Calculated properties

* Al3Zn3Ba [P2_1/m]: r2SCAN meta-GGA lightness (L*) 85, color coordinate a* 0.00, CIELAB b* -1, C* value in CIELAB color space 1
* SrTiO3 [P4mm]: r2SCAN meta-GGA spontaneous polarization P_s 18.6 μC/cm², upper limit of the energy barrier to polarisation reversal 0.2 meV/atom, polar double-well depth (upper bound) 0.2 meV/atom, energy of the nonpolar reference structure relative to the polar phase 0.2 meV/atom
* amorphous TiO2, Ba on Ti's site, mean over sites, Fermi level at the valence band's top, against bcc Ba and ω-Ti: r2SCAN meta-GGA (remark: the same calculation in HSE06 failed its lab check; a learned potential made the glass) E_form for charge state 0 4.65 eV, E_form for charge state -1 6.31 eV, E_form for charge state -2 6.82 eV
* LiCa2Al [Fm-3m]: r2SCAN meta-GGA magnetic moment per atom 0.00 Bohr magnetons per atom
* Sn3Rh2NiSc2La [Amm2]: r2SCAN meta-GGA reflectivity at 450 nm 52 %, reflectivity at 550 nm 51 %, reflectivity at 633 nm 53 %, reflectivity at 650 nm 53 %
* PtIr7 [Fmm2], -3% uniaxial strain along [001]: r2SCAN meta-GGA lattice parameter a 5.513 Å, b lattice parameter 9.031 Å, cell length c 9.190 Å, mass density 22.36 g/cm^3, mean nearest-neighbour (NN) spacing 2.673 Å, shortest center-to-vertex distance in the Pt coordination polyhedron 2.678 Å
* TiOBr [Pmmn], at 600 K: r2SCAN+U+rVV10 lattice thermal conductivity 4.1 W/(m·K), lattice thermal conductivity without isotope scattering 4.1 W/(m·K), phonon thermal conductivity for a grain size of 100 nm 3.4 W/(m·K), phonon thermal diffusivity 2.0 mm²/s, heat capacity at constant volume (C_v) 2.10 MJ/(m³ K), heat-capacity-weighted phonon–phonon linewidth in per cent of frequency 4.9
* PtPd4Mn [Cmmm]: r2SCAN meta-GGA plasma energy 5.27 eV, rms band velocity at the Fermi level 5.04 ×10⁵ m/s, ρ_0λ product 10.5 ×10⁻¹⁶ Ω m², minimum plasma frequency 5.06 eV, largest intraband plasma frequency 5.41 eV, ρ_0λ along the best axis 9.85 ×10⁻¹⁶ Ω m²
* Bi2La6AsSe3 [C2/m]: r2SCAN+rVV10 electron occupation of the 5d subshell per lanthanum atom 2.0, electron occupation of the 4f subshell per lanthanum atom 0.2, lanthanum 4f band centre (filled states only, Fermi level at zero) -2.09 eV, electron occupation of the 6s subshell per bismuth atom 1.5, bismuth 6s band centre (filled states only, Fermi level at zero) -10.80 eV, electron occupation of the 6p subshell per bismuth atom 3.6
* Cd7MgSeTe7 [Pmm2]: HSE06 hybrid DFT calculated smallest valence-to-conduction band gap at the same k-point 1.607 eV
* Fr2BrCl7 [I4/mmm]: r2SCAN+rVV10 effective mass of electrons 0.94 m₀
* (10-11)-oriented NdNaS2 surface [R-3m], top layer a half layer of Na, then S: r2SCAN meta-GGA (remark: 4f levels left out) position of filled surface states above the valence band edge 0.21 eV, azimuthally averaged tensile surface stress -0.1 N/m
* Hf4CN [Imma]: r2SCAN meta-GGA reflectivity at 450 nm 48 %, reflectivity at 550 nm 48 %, reflectivity at 633 nm 49 %, reflectivity at 650 nm 49 %
* Cu2CdSiS2Se2 [Fmm2]: SevenNet-l3i5 (machine-learned potential) lowest ω_opt(Γ) (< 0 if imaginary) 48.98 cm-1
* InNi9Si2 [P4/mmm]: r2SCAN meta-GGA interband part of Im ε(ω) at a photon energy of 0.5 eV 47, interband part of Im ε(ω) at a photon energy of 0.75 eV 67, interband part of Im ε(ω) at a photon energy of 1 eV 73, interband part of Im ε(ω) at a photon energy of 1.25 eV 64, interband part of Im ε(ω) at a photon energy of 1.5 eV 46, interband part of Im ε(ω) at a photon energy of 2 eV 24
* P-43m Cu3TaTe4(110) on R-3 CaSnO3(01-12): r2SCAN+rVV10 work of separation W_sep 0.689 J m⁻², smallest cross-interface atomic separation 1.88 Å, dipole potential step across the interface 0.451 eV